Calculations on MgZrIrIn in F-43m with optB86b-vdW yield a directional harmonic mean hole mass ⟨1/mh*⟩⁻¹ of 0.555 m_0, a Voigt–Reuss–Hill shear modulus of 48.97 GPa, an E_VRH of 131.2 GPa, a C11 of 160.4 GPa and a C12 of 124.7 GPa. With BLYP+D3(BJ)+SOC, we obtain for RbCdIrH6 in F-43m a directional harmonic mean hole mass ⟨1/mh*⟩⁻¹ of 5.993 m_0. With r2SCAN, we obtain for Ga4SeSTe4 in P1 a directional harmonic mean hole mass ⟨1/mh*⟩⁻¹ of 0.417 m_0, a maximum phonon frequency at Γ (simulation cell) of 370.9 cm^-1 and an energy relative to the composition-weighted average of Ga2SeTe2 and Ga2STe2 in their Cc forms of 0.594 meV/atom. With r2SCAN, we obtain for SrSn2Se3 in P-3m1 a directional harmonic mean hole mass ⟨1/mh*⟩⁻¹ of 0.195 m_0. Calculations on In2SbGaAlAs5 in Cm with r2SCAN yield a directional harmonic mean hole mass ⟨1/mh*⟩⁻¹ of 0.496 m_0 and a maximum phonon frequency at Γ (simulation cell) of 349.1 cm^-1. Calculations on CsRbZn2Sb2 in P-3m1 with LDA yield a directional harmonic mean hole mass ⟨1/mh*⟩⁻¹ of 0.059 m_0. Calculations on ScAu3O6 in P-1 with r2SCAN (remark: doubtful: two programs disagree under PBEsol) yield a directional harmonic mean hole mass ⟨1/mh*⟩⁻¹ of 2.300 m_0. Calculations on alpha-tellurium dioxide in P4_12_12 (+3% biaxial strain in (001), no Poisson relaxation) with r2SCAN yield a directional harmonic mean hole mass ⟨1/mh*⟩⁻¹ of 3.235 m_0, a median optical transition energy E_med of 6.396 eV, a strain energy Es of 6.310 meV/atom and a mean in-plane stress σ∥ (positive = tensile) of 2.398 GPa. Calculations on C2H9N4O4As in Cc (on the lattice of C2H9N4O4P) with r2SCAN+rVV10 (remark: doubtful) yield a directional harmonic mean hole mass ⟨1/mh*⟩⁻¹ of 4.078 m_0. With EV93, we obtain for C10H10Br2N2 in P-1 (at 1 gigapascals) a directional harmonic mean hole mass ⟨1/mh*⟩⁻¹ of 3.503 m_0. With PBEsol+D3, we obtain for C16F8I2 in P2_1/c (at 2 gigapascals) (remark: doubtful) a directional harmonic mean hole mass ⟨1/mh*⟩⁻¹ of 2.719 m_0. With r2SCAN+D3(BJ)+SOC, we obtain for Cd2HgZn2S5 in R3m a directional harmonic mean hole mass ⟨1/mh*⟩⁻¹ of 0.464 m_0. With r2SCAN+D4, we obtain for MgZn2S2Te in Imm2 a directional harmonic mean hole mass ⟨1/mh*⟩⁻¹ of 0.587 m_0. With PBEsol, we obtain for TlGaF6 in R-3 (remark: doubtful) a directional harmonic mean hole mass ⟨1/mh*⟩⁻¹ of 2.818 m_0. Calculations on MgB2S4 in I4/m with LDA yield a directional harmonic mean hole mass ⟨1/mh*⟩⁻¹ of 0.597 m_0. With PBEsol, we obtain for BaSrGeSe4 in Pm a directional harmonic mean hole mass ⟨1/mh*⟩⁻¹ of 0.362 m_0 and a maximum phonon frequency at Γ (simulation cell) of 292.6 cm^-1. Calculations on K2NiF4-type barium orthostannate (uniaxial strain ε = -1% along [110]) with LDA (remark: doubtful) yield a directional harmonic mean hole mass ⟨1/mh*⟩⁻¹ of 1.775 m_0. Calculations on Mg4ZnSe5 in I4/m with PBEsol (remark: doubtful) yield a directional harmonic mean hole mass ⟨1/mh*⟩⁻¹ of 0.565 m_0. Calculations on LuOH in R-3m with MS0 yield a directional harmonic mean hole mass ⟨1/mh*⟩⁻¹ of 0.790 m_0. Calculations on Al4SSe5 in C2/m with EV93 yield a directional harmonic mean hole mass ⟨1/mh*⟩⁻¹ of 0.862 m_0. With PBEsol+U, we obtain for delafossite AgScO2 a directional harmonic mean hole mass ⟨1/mh*⟩⁻¹ of 0.625 m_0, a Voigt–Reuss–Hill shear modulus of 40.36 GPa, an E_VRH of 110.3 GPa, a C11 of 211.9 GPa and a C12 of 69.36 GPa. Calculations on Pb4S3Se in R3m with LDA yield a directional harmonic mean hole mass ⟨1/mh*⟩⁻¹ of 0.662 m_0. With PBEsol, we obtain for B5AlN4P2 in R3 (+1% biaxial strain in the (0001) plane) a directional harmonic mean hole mass ⟨1/mh*⟩⁻¹ of 0.624 m_0, a strain energy Es of 2.602 meV/atom and a mean in-plane stress σ∥ (positive = tensile) of 4.380 GPa. Calculations on LaBiAl2O6 in P4/mmm with WC (remark: doubtful) yield a directional harmonic mean hole mass ⟨1/mh*⟩⁻¹ of 1.209 m_0. With r2SCAN+D3(BJ), we obtain for RbLi2F3 in I4/mmm a directional harmonic mean hole mass ⟨1/mh*⟩⁻¹ of 2.290 m_0. With PBEsol, we obtain for Be2Cd2S3Se in P3m1 a directional harmonic mean hole mass ⟨1/mh*⟩⁻¹ of 0.440 m_0, a Voigt–Reuss–Hill shear modulus of 27.26 GPa, an E_VRH of 71.93 GPa, a C11 of 90.62 GPa and a C12 of 45.04 GPa. With r2SCAN, we obtain for Mg3Al2O6 in R3m a directional harmonic mean hole mass ⟨1/mh*⟩⁻¹ of 2.951 m_0. Calculations on HfTiGe2C4 in P3m1 with PBEsol (remark: doubtful) yield a directional harmonic mean hole mass ⟨1/mh*⟩⁻¹ of 1.424 m_0. Calculations on SnZnO2 in P63mc with rVV10 yield a directional harmonic mean hole mass ⟨1/mh*⟩⁻¹ of 0.763 m_0. Calculations on SbAs3Te6 in P2_1/m (+1.2% biaxial strain parallel to (001)) with r2SCAN yield a directional harmonic mean hole mass ⟨1/mh*⟩⁻¹ of 0.381 m_0, a strain energy Es of 1.127 meV/atom and a mean in-plane stress σ∥ (positive = tensile) of 0.446 GPa. With r2SCAN-L, we obtain for SrPbO3 (strontium plumbate) in I4/mcm (remark: doubtful) a directional harmonic mean hole mass ⟨1/mh*⟩⁻¹ of 0.635 m_0. With PBEsol, we obtain for CaPbP2O8 in C2/c a directional harmonic mean hole mass ⟨1/mh*⟩⁻¹ of 1.888 m_0 and a median optical transition energy E_med of 8.671 eV.